Simulation summary

formula	space group	method	remark	bulk over shear modulus	longitudinal sound speed [km/s]	transverse sound speed [km/s]	mean sound speed [km/s]	Debye temperature [K]	minimum lattice thermal conductivity [W/(m K)]
Ni4IrPt4	I4/mmm	DFT (r2SCAN)	metallic, and in good metals electrons carry most of the heat	2.55	4.72	2.40	2.69	337	0.94